monoclinic Ca2Ir3Ga9 (C2/c)
functional: DFT (r2SCAN)
energy above hull (E_hull): 0.0 meV per atom
cohesion energy: 4.28 eV per atom
Fermi-level density of states: 0.33 per eV per atom
bare Sommerfeld coefficient: 10.9 mJ/(mol K²)
mass density: 9.08 g/cm³
ΔE_f with SOC: -0.620 eV per atom

Zr3Ni2Rh2As4 (Pm)
functional: DFT (r2SCAN)
energy above hull (E_hull): 76 meV per atom
cohesion energy: 5.34 eV per atom
Fermi-level density of states: 0.73 per eV per atom
bare Sommerfeld coefficient: 18.9 mJ/(mol K²)
mass density: 8.04 g/cm³

ScCuSn (F-43m)
functional: DFT (r2SCAN)
energy above hull (E_hull): 0.0 meV per atom
cohesion energy: 4.33 eV per atom
Fermi-level density of states: 0.14 per eV per atom
bare Sommerfeld coefficient: 1.02 mJ/(mol K²)
mass density: 6.34 g/cm³
ΔE_f with SOC: -0.607 eV per atom

rhombohedral Ti4VTe8 (R-3m)
functional: r²SCAN+rVV10
energy above hull (E_hull): 61 meV per atom
cohesion energy: 4.20 eV per atom
Fermi-level density of states: 0.51 per eV per atom
bare Sommerfeld coefficient: 15.6 mJ/(mol K²)
mass density: 6.08 g/cm³
ΔE_f with SOC: -0.757 eV per atom

orthorhombic ZrRhGe (Pnma)
functional: DFT (r2SCAN)
energy above hull (E_hull): 0.0 meV per atom
cohesion energy: 6.01 eV per atom
Fermi-level density of states: 0.62 per eV per atom
bare Sommerfeld coefficient: 4.35 mJ/(mol K²)
mass density: 8.84 g/cm³

orthorhombic NbCoPt2 (Pmmn)
functional: DFT (r2SCAN)
energy above hull (E_hull): 0.0 meV per atom
cohesion energy: 6.23 eV per atom
Fermi-level density of states: 0.44 per eV per atom
bare Sommerfeld coefficient: 4.12 mJ/(mol K²)
mass density: 15.29 g/cm³
ΔE_f with SOC: -0.588 eV per atom

orthorhombic La4PtSe3 (Cmmm)
functional: r²SCAN+rVV10
energy above hull (E_hull): 26 meV per atom
cohesion energy: 5.88 eV per atom
Fermi-level density of states: 0.59 per eV per atom
bare Sommerfeld coefficient: 11.20 mJ/(mol K²)
mass density: 7.26 g/cm³
ΔE_f with SOC: -1.982 eV per atom

tetragonal Na2FeNiAs2 (P-4m2)
functional: DFT (r2SCAN)
energy above hull (E_hull): 0.0 meV per atom
cohesion energy: 3.29 eV per atom
Fermi-level density of states: 0.73 per eV per atom
bare Sommerfeld coefficient: 10.26 mJ/(mol K²)
mass density: 4.74 g/cm³

tetragonal Sc4TiPd5 (P4/mmm)
functional: DFT (r2SCAN)
energy above hull (E_hull): 31 meV per atom
cohesion energy: 4.94 eV per atom
Fermi-level density of states: 0.76 per eV per atom
bare Sommerfeld coefficient: 17.9 mJ/(mol K²)
mass density: 7.23 g/cm³

tetragonal MgPd4Al3 (P4/mmm)
functional: DFT (r2SCAN)
energy above hull (E_hull): 12 meV per atom
cohesion energy: 4.48 eV per atom
Fermi-level density of states: 0.32 per eV per atom
bare Sommerfeld coefficient: 6.08 mJ/(mol K²)
mass density: 7.59 g/cm³

cubic RuRh3 (Pm-3m)
functional: DFT (r2SCAN)
energy above hull (E_hull): 44 meV per atom
cohesion energy: 5.62 eV per atom
Fermi-level density of states: 1.14 per eV per atom
bare Sommerfeld coefficient: 10.72 mJ/(mol K²)
mass density: 12.46 g/cm³
lab value: Rh0.75Ru0.25 (alloy, Fm-3m): Sommerfeld coefficient 4.385 mJ/(mol K²) (low-temperature specific heat)

Mg7Zn5 (C2/m)
functional: DFT (r2SCAN)
energy above hull (E_hull): 62 meV per atom
cohesion energy: 1.65 eV per atom
Fermi-level density of states: 0.28 per eV per atom
bare Sommerfeld coefficient: 7.9 mJ/(mol K²)
mass density: 3.74 g/cm³